First-principles data

GGA-PBEsol predicts that triclinic silver dimolybdate has a volume of the unit cell of 294.3 Å³ and a number of formula units Z of 2.
PET-OMat-S (machine-learned potential) predicts that zincblende boron arsenide has a volume of the unit cell (8 atoms) of 111.8 Å³ and a volume per atom of 13.98 Å³.
HSE06+D3 gives rhombohedral ZrTeHCl (#160) a cell volume (hexagonal axes, 12 atoms) of 241.8 Å³.
r²SCAN predicts that Ru2Si3 (I4/mmm) has a cell volume of 128.8 Å³ and a number of formula units Z of 2.
GGA-PBEsol gives Li2TlAsO4 (I-42m) a cell volume V (16 atoms) of 211.0 Å³.
r²SCAN gives orthorhombic Cr2O (#21) a volume of the conventional unit cell of 71.34 Å³ and a number of atoms in the cell of 6.
r²SCAN predicts that rhombohedral Zn3MoO6 (#146) has a volume of the unit cell (hexagonal axes, Z = 6) of 664.2 Å³ and a volume per atom of 11.07 Å³.
MACE-MPA-0 (machine-learned potential) gives tetragonal La2FeScO6 (#123) a cell volume of 128.4 Å³, a number of atoms in the cell of 10 and a volume per atom of 12.84 Å³.
r²SCAN predicts that trigonal Fr2Al2Sb2O7 (#164) has a volume of the unit cell (13 atoms) of 266.1 Å³.
GGA-PBE predicts that tetragonal ZrW8Al (#83) has a volume of the conventional unit cell (10 atoms) of 165.2 Å³ and a volume per atom of 16.52 Å³.
PET-OMAD-S (machine-learned potential) gives cubic metallic lead (Pb) (#225) a unit cell volume of 120.2 Å³ and a number of atoms in the cell of 4.
r²SCAN predicts that orthorhombic ordered Cd0.5Hg0.5P2 (#22) has a unit cell volume (24 atoms) of 540.1 Å³ and a volume per atom of 22.50 Å³.
PET-MAD-S 1.6 (machine-learned potential) gives cubic Sr3NF3 (#221) a unit-cell volume (7 atoms) of 136.6 Å³.
r²SCAN predicts that trigonal Ba2SF2 (#164) has a cell volume of 124.7 Å³ and a number of atoms in the cell of 5.
vdW-DF2 gives orthorhombic CaZn2 (#74) a conventional cell volume of 282.1 Å³, a number of formula units Z of 4 and a volume per atom of 23.51 Å³.
GGA-PBEsol predicts that Ti4Mn4Co4SnGe3 (P-43m) has a unit cell volume of 196.0 Å³, a number of atoms in the cell of 16 and a volume per atom of 12.25 Å³.